With DFT-PBEsol, we obtain for B2AsSb (R3m) a transverse speed of sound in a polycrystal of 4.194 km/s and an elastic Debye temperature of 548.1 K.
With DFT-PBEsol, we obtain for Al3NP2 (P3m1) (biaxially strained by -1.6% in the (11-20) plane) (remark: doubtful: the gap is so narrow that the bands may be crossed or inverted) a theoretical smallest direct gap of 0.024 eV.